First-principles data

Calculations on Na2NiF4 (I4/mmm, #139) with r²SCAN+rVV10 yield a formation energy of -2.64 eV per atom.
Calculations on ScHfNb2CN3 (P3m1, #156) with DFT (r2SCAN) yield a volume of 11.1 Å³ per atom.
With r²SCAN with the coupling to phonons, we obtain for TiNb10Cu (P4mm, #99) a Sommerfeld coefficient γ in r2SCAN of 94.47 mJ/(mol K²).
With DFT-PBEsol, we obtain for MgZnO2 (P-4m2) (+1% biaxial strain in the (100) plane) a lattice constant c of 4.525 Å, a density of 4.230 g/cm³, a mean distance to the nearest neighbour of 1.976 Å, a shortest distance from Mg to its first shell of neighbours of 1.971 Å, a longest distance from Mg to its first shell of neighbours of 1.977 Å and a strain normal to the (100) plane of -0.939 %.
With DFT (r2SCAN), we obtain for ErNbO4 (Cmc21, #36) a formation energy of -3.37 eV per atom.
With DFT (r2SCAN), we obtain for CsGaSeBr2 (P-1, #2) a formation energy of -1.34 eV per atom.
With r²SCAN+rVV10, averaged at 300 K, we obtain for AuCrS2 (R-3m) a mean hole mass of 0.67 mₑ.
Calculations on NaTmPt4 (F-43m, #216) with DFT (r2SCAN) yield a density of 15.09 g/cm³ and a states at Fermi level of 0.836 per eV per atom.
With DFT (r2SCAN), we obtain for KFeF3 (I4/mcm) a density of 3.64 g/cm³, an energy above competing phases of 10 meV/atom and a cohesive energy of 4.32 eV/atom.
With PBEsol+DMFT at 600 K, paramagnetic, we obtain for CsFeO2 (I-42d, #122) (double counting: following, kelvin: 600) a paramagnet's gap by DMFT of 3.7 eV, a paramagnet's largest lasting local moment along one axis by DMFT of 4.6 μB and a largest instantaneous local moment along one axis by DMFT of 4.67 μB.
Calculations on PbZrO4 (I41/a, #88) with hybrid DFT (HSE06) yield a calculated band gap of 2.97 eV.
With DFT-PBEsol, we obtain for CaNi2Si2 (I4/mmm, #139) a volume of 14.9 Å³ per atom.
With r²SCAN+U, we obtain for Fe2MoO6 (P42/mnm, #136) a density of 5.26 g/cm³.
With an optimally tuned hybrid (PBE-based, with a spin-orbit correction), we obtain for Li2TeO3 (C2/c, #15) a calculated excess of the least direct gap over the band gap, by the optimally tuned hybrid of 0.17 eV.
Calculations on BaU2Te6 (Amm2) with DFT-PBE yield a largest atomic moment of 2.28 μB, a magnetisation of 0.17 T, a size of the spin polarisation at Fermi level of 88 % and a lead of parallel spins over the best other order of 1 meV per magnetic atom.
Calculations on Ba3In2P4 (C2/c, #15) with hybrid DFT (HSE06) yield a calculated band gap of 1.82 eV.